Simulation summary

Calculations on KThSe4 [Cmmm] with DFT (PBEsol) yield a unit cell volume (Z = 2) of 354.6 Å³ and a volume per atom of 29.55 Å³.

With r2SCAN+rVV10, we obtain for orthorhombic CuMnInSe3 [#20] a unit cell volume of 582.5 Å³ and a number of atoms in the cell of 24.

With optB86b-vdW, we obtain for 6R-TaSe2 a unit cell volume (hexagonal axes) of 393.7 Å³, a number of formula units Z of 6 and a volume per atom of 21.87 Å³.

With DFT (PBE), we obtain for orthorhombic Nb3B8 [#69] a unit cell volume (44 atoms) of 428.1 Å³.